Simulation summary

With r²SCAN with HSE06 band edges, we obtain for Al on Cu's site in Cu2Al2SeS3 in C2 (in the growth that favours it most) a ΔH$_f$ (E$_F$ = E$_{VBM}$ + E$_g$/2) of 1.90 eV.

Calculations on phosphorus at the sulfur position ($\mathrm{P_{S}}$) in HoCuS$_2$ in Pnma (Wyckoff position 4c at (0.46, 0.25, 0.75), growth conditions giving the defect its lowest formation energy) with r²SCAN with HSE06 band edges yield a ΔH$_f$ (E$_F$ = E$_{VBM}$ + E$_g$/2) of 1.02 eV.

Calculations on a chlorine self-interstitial ($\mathrm{Cl_{i}}$) in Tb$_2$SiCl$_2$ in P$\bar{3}$m1 (at the defect's most favorable μ limit) with r²SCAN+rVV10 with HSE06 band edges yield a ΔH$_f$ (E$_F$ = E$_{VBM}$ + E$_g$/2) of 2.12 eV.

With r²SCAN with HSE06 band edges, we obtain for Cl on O's site in BaCl2·H2O in Pnma (in the growth that favours it most) a ΔH$_f$ (E$_F$ = E$_{VBM}$ + E$_g$/2) of 2.08 eV.

With r²SCAN with HSE06 band edges, we obtain for fluorine at the oxygen position ($\mathrm{F_{O}}$) in zinc orthostannate (Zn$_2$SnO$_4$) in P4$_1$22 (8d site (0.01, 0.26, 0.76), growth conditions most favorable to the defect) a ΔH$_f$ (E$_F$ = E$_{VBM}$ + E$_g$/2) of -0.91 eV.

Calculations on nitrogen at the selenium position ($\mathrm{N_{Se}}$) in molybdenum sulfide selenide (MoSeS) in P$\bar{6}$m2 (at the defect's most favorable μ limit) with r²SCAN+rVV10 with HSE06 band edges (remark: further charges may be stable) yield a ΔH$_f$ (E$_F$ = E$_{VBM}$ + E$_g$/2) of 1.18 eV.

Calculations on Sb on Te's site in skutterudite Co2Ge3Te3 in R-3 (site 18f at 0.05 0.6 0.6, in the growth that favours it most) with r²SCAN with HSE06 band edges (remark: further charges may be stable) yield a ΔH$_f$ (E$_F$ = E$_{VBM}$ + E$_g$/2) of 0.09 eV.

With r²SCAN+rVV10 with HSE06 band edges, we obtain for nitrogen at the oxygen position ($\mathrm{N_{O}}$) in lead hydroxychloride (Pb(OH)Cl) in C2/m (at the defect's most favorable μ limit) a ΔH$_f$ (E$_F$ = E$_{VBM}$ + E$_g$/2) of 2.73 eV.

With r²SCAN with HSE06 band edges, we obtain for hydrogen at an interstitial site ($\mathrm{H_{i}}$) in lanthanum oxyorthosilicate (La$_2$SiO$_5$) in P2$_1$/c (at the defect's most favorable μ limit) (remark: further charges may be stable) a ΔH$_f$ (E$_F$ = E$_{VBM}$ + E$_g$/2) of 1.17 eV.

With r²SCAN with HSE06 band edges, we obtain for a lithium self-interstitial ($\mathrm{Li_{i}}$) in LiAsSe$_2$ in Cc (at the defect's most favorable μ limit) a ΔH$_f$ (E$_F$ = E$_{VBM}$ + E$_g$/2) of 0.54 eV.

With r²SCAN+rVV10 with HSE06 band edges, we obtain for an arsenic self-interstitial ($\mathrm{As_{i}}$) in chalcopyrite-ordered In$_{0.5}$Ga$_{0.5}$As (at the defect's most favorable μ limit) (remark: further charges may be stable) a ΔH$_f$ (E$_F$ = E$_{VBM}$ + E$_g$/2) of 2.83 eV.

Calculations on a lead self-interstitial ($\mathrm{Pb_{i}}$) in PbTi$_3$O$_7$ in P2$_1$/m (at the defect's most favorable μ limit) with r²SCAN with HSE06 band edges (remark: further charges may be stable) yield a ΔH$_f$ (E$_F$ = E$_{VBM}$ + E$_g$/2) of 2.32 eV.

Calculations on an aluminum self-interstitial ($\mathrm{Al_{i}}$) in mullite-type Bi$_2$Al$_4$O$_9$ (at the defect's most favorable μ limit) with r²SCAN with HSE06 band edges (remark: further charges may be stable) yield a ΔH$_f$ (E$_F$ = E$_{VBM}$ + E$_g$/2) of 3.52 eV.

Calculations on antimony at the germanium position ($\mathrm{Sb_{Ge}}$) in ZnAl$_2$GeN$_4$ in I$\bar{4}$2m (reservoirs: phases into which the host would decompose) with r²SCAN with HSE06 band edges yield a ΔH$_f$ (E$_F$ = E$_{VBM}$ + E$_g$/2) of 2.25 eV.

Calculations on a phosphorus monovacancy ($\mathrm{V_{P}}$) in monoclinic germanium phosphide (4i site at (0.34, 0, 0.95), under the growth conditions most favorable for the defect) with r²SCAN+rVV10 with HSE06 band edges (remark: further charges may be stable) yield a ΔH$_f$ (E$_F$ = E$_{VBM}$ + E$_g$/2) of 1.58 eV.

Calculations on hydrogen at an interstitial site ($\mathrm{H_{i}}$) in 4M-yttrium fluoroselenide (at the defect's most favorable μ limit) with r²SCAN with HSE06 band edges yield a ΔH$_f$ (E$_F$ = E$_{VBM}$ + E$_g$/2) of 1.85 eV.

Calculations on lithium at the magnesium position ($\mathrm{Li_{Mg}}$) in CaAl2Si2-type BaMg$_2$As$_2$ in P$\bar{3}$m1 (at the defect's most favorable μ limit) with r²SCAN+rVV10 with HSE06 band edges (remark: further charges may be stable) yield a ΔH$_f$ (E$_F$ = E$_{VBM}$ + E$_g$/2) of 0.25 eV.

With r²SCAN with HSE06 band edges, we obtain for beryllium at the boron position ($\mathrm{Be_{B}}$) in CaAlO(BO$_3$) in Ccc2 (at the defect's most favorable μ limit) a ΔH$_f$ (E$_F$ = E$_{VBM}$ + E$_g$/2) of 1.42 eV.

With r²SCAN with HSE06 band edges, we obtain for nitrogen at the sulfur position ($\mathrm{N_{S}}$) in hexagonal gallium(III) sulfide in P6$_1$ (Wyckoff site 6a, (x, y, z) = (0.0, 0.35, 0.87), atomic chemical potentials minimizing the defect formation energy) (remark: further charges may be stable) a ΔH$_f$ (E$_F$ = E$_{VBM}$ + E$_g$/2) of 1.42 eV.

Calculations on a strontium self-interstitial ($\mathrm{Sr_{i}}$) in ordered Ba$_{0.25}$Sr$_{0.75}$O in Cmmm (at the defect's most favorable μ limit) with r²SCAN with HSE06 band edges (remark: further charges may be stable) yield a ΔH$_f$ (E$_F$ = E$_{VBM}$ + E$_g$/2) of 2.35 eV.

With r²SCAN+rVV10 with HSE06 band edges, we obtain for antisite tellurium on the cadmium sublattice ($\mathrm{Te_{Cd}}$) in zinc-blende cadmium telluride in F$\bar{4}$3m (at the defect's most favorable μ limit) a ΔH$_f$ (E$_F$ = E$_{VBM}$ + E$_g$/2) of 1.46 eV.

With r²SCAN+rVV10 with HSE06 band edges, we obtain for silicon at the aluminum position ($\mathrm{Si_{Al}}$) in ordered In$_{0.2}$Al$_{0.8}$Sb in Imm2 (Wyckoff 4d, x = 0, y = 0.4, z = 1.0, most favourable chemical potentials for this defect) a ΔH$_f$ (E$_F$ = E$_{VBM}$ + E$_g$/2) of 0.98 eV.

With r²SCAN with HSE06 band edges, we obtain for F vacancy in Na5Hf2F13 in C2/m (site 8j at 0.13 0.27 0.93, in the growth that favours it most) (remark: further charges may be stable) a ΔH$_f$ (E$_F$ = E$_{VBM}$ + E$_g$/2) of -1.57 eV.

With r²SCAN with HSE06 band edges, we obtain for S on Te's site in Cu2HfTe2S in C2/m (site 4i at 0.07 0 0.79, in the growth that favours it most) a ΔH$_f$ (E$_F$ = E$_{VBM}$ + E$_g$/2) of 0.24 eV.